Task: estimate the DFT (r2SCAN) result for tetragonal HoCuAs2 (P4/nmm, tetragonal).
Answer: interband ε_2 at 0.5 eV 24, interband ε_2 at 0.75 eV 20, interband ε_2 at 1 eV 12, interband ε_2 at 1.25 eV 11, interband ε_2 at 1.5 eV 11 and interband ε_2 at 2 eV 12

Q: What does DFT (r2SCAN) give for SrCa2AuN (P4/mmm)?
A: The interband ε_2 at 3 eV is 4.8 and the interband ε_2 at 5 eV is 5.5.

Task: estimate the DFT (r2SCAN) result for rhombohedral Ti2CSe (R3m, rhombohedral).
Answer: interband ε_2 at 0.5 eV 54, interband ε_2 at 0.75 eV 43, interband ε_2 at 1 eV 30, interband ε_2 at 1.25 eV 24, interband ε_2 at 1.5 eV 22 and interband ε_2 at 2 eV 14

Task: estimate the DFT (r2SCAN) result for orthorhombic SrNi2Ir (Pmmn, orthorhombic).
Answer: interband ε_2 at 3 eV 11 and interband ε_2 at 5 eV 4.9

Task: estimate the DFT (r2SCAN) result for rhombohedral Hf2V3Cr (R-3m, rhombohedral).
Answer: interband ε_2 at 0.5 eV 78, interband ε_2 at 0.75 eV 40, interband ε_2 at 1 eV 27, interband ε_2 at 1.25 eV 26, interband ε_2 at 1.5 eV 33 and interband ε_2 at 2 eV 35

Task: estimate the DFT (r2SCAN) result for hexagonal Y3Mg3Rh2Pt (P-62m, hexagonal).
Answer: interband ε_2 at 3 eV 11 and interband ε_2 at 5 eV 5.5

Task: estimate the DFT (r2SCAN) result for Sr2Ca2In2N (I41/amd).
Answer: interband ε_2 at 3 eV 11 and interband ε_2 at 5 eV 4.4

Q: What does r2SCAN+rVV10 give for orthorhombic Cs2OsP2 (Ibam, orthorhombic)?
A: The interband ε_2 at 3 eV is 6.7 and the interband ε_2 at 5 eV is 3.8.

Q: What does DFT (r2SCAN) give for hexagonal Hf2V3Ge (P63/mmc, hexagonal)?
A: The interband ε_2 at 0.5 eV is 70, the interband ε_2 at 0.75 eV is 55, the interband ε_2 at 1 eV is 46, the interband ε_2 at 1.25 eV is 38, the interband ε_2 at 1.5 eV is 30 and the interband ε_2 at 2 eV is 21.

Task: estimate the DFT (r2SCAN) result for tetragonal MnGaSi (I4/mmm, tetragonal).
Answer: interband ε_2 at 3 eV 15 and interband ε_2 at 5 eV 21

Task: estimate the DFT (r2SCAN) result for tetragonal Ba2Zn7In (P-4m2, tetragonal).
Answer: interband ε_2 at 3 eV 9.2 and interband ε_2 at 5 eV 4.1

Task: estimate the DFT (r2SCAN) result for La2AuZn3 (Pmm2).
Answer: interband ε_2 at 0.5 eV 96, interband ε_2 at 0.75 eV 55, interband ε_2 at 1 eV 38, interband ε_2 at 1.25 eV 29, interband ε_2 at 1.5 eV 22 and interband ε_2 at 2 eV 13

Q: What does r2SCAN+rVV10 give for Ca7As3N2 (Cmmm)?
A: The interband ε_2 at 0.5 eV is 12, the interband ε_2 at 0.75 eV is 3.7, the interband ε_2 at 1 eV is 4.3, the interband ε_2 at 1.25 eV is 4.0, the interband ε_2 at 1.5 eV is 1.5 and the interband ε_2 at 2 eV is 0.82.

Q: What does DFT (r2SCAN) give for hexagonal YRhAg (P63/mmc, hexagonal)?
A: The interband ε_2 at 0.5 eV is 44, the interband ε_2 at 0.75 eV is 34, the interband ε_2 at 1 eV is 17, the interband ε_2 at 1.25 eV is 16, the interband ε_2 at 1.5 eV is 17 and the interband ε_2 at 2 eV is 22.

Task: estimate the DFT (r2SCAN) result for tetragonal TmFe2Si2 (I4/mmm, tetragonal).
Answer: interband ε_2 at 0.5 eV 39, interband ε_2 at 0.75 eV 32, interband ε_2 at 1 eV 26, interband ε_2 at 1.25 eV 22, interband ε_2 at 1.5 eV 20 and interband ε_2 at 2 eV 15

Task: estimate the DFT (r2SCAN) result for MgCu2 Laves phase.
Answer: interband ε_2 at 3 eV 6.0 and interband ε_2 at 5 eV 4.5

Q: What does DFT (r2SCAN) give for tetragonal NbCoAl5 (P4/mmm, tetragonal)?
A: The interband ε_2 at 0.5 eV is 40, the interband ε_2 at 0.75 eV is 15, the interband ε_2 at 1 eV is 13, the interband ε_2 at 1.25 eV is 15, the interband ε_2 at 1.5 eV is 14 and the interband ε_2 at 2 eV is 17.

Task: estimate the DFT (r2SCAN) result for tetragonal CaGa6 (P4/mmm, tetragonal).
Answer: interband ε_2 at 3 eV 23 and interband ε_2 at 5 eV 5.5

Q: What does DFT (r2SCAN) give for TaCrPt2 (P4/mmm)?
A: The interband ε_2 at 0.5 eV is 29, the interband ε_2 at 0.75 eV is 30, the interband ε_2 at 1 eV is 35, the interband ε_2 at 1.25 eV is 34, the interband ε_2 at 1.5 eV is 24 and the interband ε_2 at 2 eV is 28.

Task: estimate the DFT (r2SCAN) result for hexagonal Mo5N6 (P63/mcm, hexagonal).
Answer: interband ε_2 at 3 eV 13 and interband ε_2 at 5 eV 15

Q: What does DFT (r2SCAN) give for tetragonal La2Ag3Zn4Ga (P-4m2, tetragonal)?
A: The interband ε_2 at 3 eV is 7.5 and the interband ε_2 at 5 eV is 6.1.

Q: What does DFT (r2SCAN) give for tetragonal Zr2MoAl (P4/mmm, tetragonal)?
A: The interband ε_2 at 0.5 eV is 47, the interband ε_2 at 0.75 eV is 35, the interband ε_2 at 1 eV is 28, the interband ε_2 at 1.25 eV is 22, the interband ε_2 at 1.5 eV is 24 and the interband ε_2 at 2 eV is 23.

Q: What does DFT (r2SCAN) give for tetragonal Pd5Zn4In (P4/mmm, tetragonal)?
A: The interband ε_2 at 0.5 eV is 54, the interband ε_2 at 0.75 eV is 31, the interband ε_2 at 1 eV is 21, the interband ε_2 at 1.25 eV is 13, the interband ε_2 at 1.5 eV is 9.0 and the interband ε_2 at 2 eV is 6.5.

Q: What does DFT (r2SCAN) give for C14 TiCr2 (P63/mmc)?
A: The interband ε_2 at 0.5 eV is 39, the interband ε_2 at 0.75 eV is 65, the interband ε_2 at 1 eV is 58, the interband ε_2 at 1.25 eV is 50, the interband ε_2 at 1.5 eV is 50 and the interband ε_2 at 2 eV is 34.